{"formula": "orthorhombic WMoO6", "sg": "Pmn21, orthorhombic", "xc": "r2SCAN+rVV10", "unit cell volume [Å³]": 196.1, "number of formula units Z": 2}
{"formula": "wurtzite InAs", "sg": "P63mc, hexagonal", "xc": "PET-OMat-S+D3(BJ) (machine-learned potential)", "conventional cell volume (Z = 2) [Å³]": 114.4}
{"formula": "tetragonal V3PdCu3In", "sg": "P4mm, tetragonal", "xc": "DFT-PBEsol", "volume of the unit cell [Å³]": 108.6, "number of formula units Z": 1}
{"formula": "Na2OsTaO6", "sg": "P21/m", "xc": "DFT-r2SCAN", "unit cell volume [Å³]": 226.8, "number of formula units Z": 2}
{"formula": "KLaSn2O6", "sg": "I-42m", "xc": "SevenNet-l3i5 (machine-learned potential)", "volume of the conventional unit cell [Å³]": 274.6, "number of formula units Z": 2}
{"formula": "hexagonal ZrMn6AlInSn4", "sg": "P-6m2, hexagonal", "xc": "DFT-PBEsol", "conventional cell volume (Z = 1) [Å³]": 210.8}
{"formula": "tetragonal HfSc3Ga4Sb4", "sg": "I4mm, tetragonal", "xc": "PET-MAD-S 1.6 (machine-learned potential)", "unit cell volume (24 atoms) [Å³]": 531.8, "volume per atom [Å³]": 22.16}
{"formula": "Ba9SrTi10O30", "sg": "P4", "xc": "r2SCAN+D4", "cell volume [Å³]": 638.5, "number of formula units Z": 1}
{"formula": "cubic MgZn7O8", "sg": "Fm-3m, cubic", "xc": "rigid-ion Morse (force field)", "unit cell volume [Å³]": 583.1, "number of formula units Z": 4}
{"formula": "Ti4AlSiC2", "sg": "P-6m2", "xc": "PET-OMat-S (machine-learned potential)", "volume of the conventional unit cell (Z = 1) [Å³]": 107.8}
{"formula": "triclinic WBS4", "sg": "P1, triclinic", "xc": "HSE06+D3", "cell volume V [Å³]": 1407, "number of formula units Z": 12}
{"formula": "tetragonal HfTi", "sg": "P4/mmm, tetragonal", "xc": "DFT-PBEsol", "unit-cell volume [Å³]": 38.08, "number of formula units Z": 1, "volume per atom [Å³]": 19.04}
{"formula": "KNb5O8", "sg": "P4/m", "xc": "DFT-r2SCAN", "conventional cell volume [Å³]": 178.9, "number of formula units Z": 1, "volume per atom [Å³]": 12.78}
{"formula": "trigonal Cd2ZnS2Se", "sg": "P3m1, trigonal", "xc": "Stillinger-Weber (force field)", "unit cell volume (12 atoms) [Å³]": 288.0, "volume per atom [Å³]": 24.00}
{"formula": "Cr2HfCN2", "sg": "P3m1", "xc": "DFT-PBE", "volume of the unit cell (Z = 1) [Å³]": 60.15}
{"formula": "hexagonal ordered Sr0.75Ca0.25", "sg": "P63/mmc, hexagonal", "xc": "DFT-PBEsol", "volume of the unit cell (8 atoms) [Å³]": 393.9}